Task: estimate the r²SCAN result for LaPt2Al3 [P6/mmm].
Answer: colour CIELAB (L*) 77, colour CIELAB (a*) 3, colour CIELAB (b*) 3 and colour CIELAB (C*) 4

Q: What does r²SCAN give for Mo2IrPt [Pmm2]?
A: The colour CIELAB (L*) is 81, the colour CIELAB (a*) is 0.00, the colour CIELAB (b*) is -3 and the colour CIELAB (C*) is 3.

Task: estimate the r²SCAN result for La3Cu2Zn2P4 [P-3m1].
Answer: colour CIELAB (L*) 68, colour CIELAB (a*) 1, colour CIELAB (b*) 1 and colour CIELAB (C*) 1

Q: What does r²SCAN give for Hf2CBi [P63/mmc]?
A: The colour CIELAB (L*) is 78, the colour CIELAB (a*) is -1, the colour CIELAB (b*) is 3 and the colour CIELAB (C*) is 4.

Q: What does r²SCAN give for Ag2ZrIn [P4mm]?
A: The colour CIELAB (L*) is 72, the colour CIELAB (a*) is 3, the colour CIELAB (b*) is -5 and the colour CIELAB (C*) is 6.

Task: estimate the r²SCAN result for LiPdPt6 [Fm-3m].
Answer: colour CIELAB (L*) 90, colour CIELAB (a*) -1, colour CIELAB (b*) 5 and colour CIELAB (C*) 5

Q: What does r²SCAN give for Ca3Cu2Ga4 [C2/m]?
A: The colour CIELAB (L*) is 85, the colour CIELAB (a*) is -3, the colour CIELAB (b*) is 10 and the colour CIELAB (C*) is 10.

Q: What does r²SCAN give for Sc6GeTe3Se2 [C2/m]?
A: The colour CIELAB (L*) is 63, the colour CIELAB (a*) is -1, the colour CIELAB (b*) is 2 and the colour CIELAB (C*) is 2.

Q: What does r²SCAN give for Ta6NiRu [Pm-3]?
A: The colour CIELAB (L*) is 85, the colour CIELAB (a*) is 1, the colour CIELAB (b*) is 1 and the colour CIELAB (C*) is 1.

Q: What does r2SCAN+rVV10 give for FrNbTe3 [P63mc]?
A: The colour CIELAB (L*) is 57, the colour CIELAB (a*) is 11, the colour CIELAB (b*) is -3 and the colour CIELAB (C*) is 12.

Task: estimate the r²SCAN result for CaMg3Au [P21/m].
Answer: colour CIELAB (L*) 89, colour CIELAB (a*) 0.00, colour CIELAB (b*) 2 and colour CIELAB (C*) 2

Q: What does r²SCAN give for Au3ZnAl [Cmcm]?
A: The colour CIELAB (L*) is 89, the colour CIELAB (a*) is 2, the colour CIELAB (b*) is 4 and the colour CIELAB (C*) is 4.

Task: estimate the r²SCAN result for WCo3 [P-6m2].
Answer: colour CIELAB (L*) 86, colour CIELAB (a*) -1, colour CIELAB (b*) 4 and colour CIELAB (C*) 4

Q: What does r²SCAN give for VGa [P4/mmm]?
A: The colour CIELAB (L*) is 76, the colour CIELAB (a*) is 0.00, the colour CIELAB (b*) is -3 and the colour CIELAB (C*) is 3.

Q: What does r²SCAN give for Sc3Au2Zn [P-3m1]?
A: The colour CIELAB (L*) is 68, the colour CIELAB (a*) is 5, the colour CIELAB (b*) is 4 and the colour CIELAB (C*) is 6.

Q: What does r²SCAN give for MgAg2Au [F-43m]?
A: The colour CIELAB (L*) is 93, the colour CIELAB (a*) is 3, the colour CIELAB (b*) is 14 and the colour CIELAB (C*) is 14.

Task: estimate the r²SCAN result for BaMgPd2Zn2 [P-3m1].
Answer: colour CIELAB (L*) 86, colour CIELAB (a*) 1, colour CIELAB (b*) 13 and colour CIELAB (C*) 13

Task: estimate the r²SCAN result for BaSrCaAu2 [C2/m].
Answer: colour CIELAB (L*) 86, colour CIELAB (a*) -5, colour CIELAB (b*) 8 and colour CIELAB (C*) 9

Task: estimate the r2SCAN+rVV10 result for BaAg3Sb2 [P-3m1].
Answer: colour CIELAB (L*) 68, colour CIELAB (a*) -3, colour CIELAB (b*) -2 and colour CIELAB (C*) 4

Q: What does r²SCAN give for Y2PtIn3 [Pmm2]?
A: The colour CIELAB (L*) is 78, the colour CIELAB (a*) is 2, the colour CIELAB (b*) is 4 and the colour CIELAB (C*) is 5.

Task: estimate the r²SCAN result for Au3Sn2Bi [P21/m].
Answer: colour CIELAB (L*) 92, colour CIELAB (a*) 0.00, colour CIELAB (b*) 0.00 and colour CIELAB (C*) 1

Task: estimate the r²SCAN result for La4Ag3Au [P4/mmm].
Answer: colour CIELAB (L*) 80, colour CIELAB (a*) -10, colour CIELAB (b*) 10 and colour CIELAB (C*) 14

Q: What does r²SCAN give for Ag4InGa4 [P42/nmc]?
A: The colour CIELAB (L*) is 89, the colour CIELAB (a*) is 0.00, the colour CIELAB (b*) is 0.00 and the colour CIELAB (C*) is 1.

Task: estimate the r²SCAN result for CuAgZnGa [F-43m].
Answer: colour CIELAB (L*) 87, colour CIELAB (a*) 0.00, colour CIELAB (b*) 0.00 and colour CIELAB (C*) 0.00

Q: What does r2SCAN+rVV10 give for AgGe2SbTe4 [Fmm2]?
A: The colour CIELAB (L*) is 87, the colour CIELAB (a*) is -1, the colour CIELAB (b*) is 1 and the colour CIELAB (C*) is 2.

Task: estimate the r²SCAN result for Ti8Sn2C3N3 [P-3m1].
Answer: colour CIELAB (L*) 79, colour CIELAB (a*) 4, colour CIELAB (b*) 7 and colour CIELAB (C*) 8

Q: What does r²SCAN give for RhZn3 [Pmmn]?
A: The colour CIELAB (L*) is 79, the colour CIELAB (a*) is -1, the colour CIELAB (b*) is 4 and the colour CIELAB (C*) is 5.

Q: What does r²SCAN give for Sr3RhGe3 [Cmcm]?
A: The colour CIELAB (L*) is 74, the colour CIELAB (a*) is 1, the colour CIELAB (b*) is 8 and the colour CIELAB (C*) is 8.

Q: What does r²SCAN give for CaYPdAu [Amm2]?
A: The colour CIELAB (L*) is 78, the colour CIELAB (a*) is -9, the colour CIELAB (b*) is 6 and the colour CIELAB (C*) is 10.

Task: estimate the r²SCAN result for TiNb5C6 [C2/m].
Answer: colour CIELAB (L*) 67, colour CIELAB (a*) 4, colour CIELAB (b*) 3 and colour CIELAB (C*) 5

Q: What does r²SCAN give for La3Au2Al4 [C2/m]?
A: The colour CIELAB (L*) is 79, the colour CIELAB (a*) is 0.00, the colour CIELAB (b*) is 4 and the colour CIELAB (C*) is 4.

Task: estimate the r²SCAN result for Ca3Rh3Ge8 [C2/m].
Answer: colour CIELAB (L*) 79, colour CIELAB (a*) 0.00, colour CIELAB (b*) 4 and colour CIELAB (C*) 4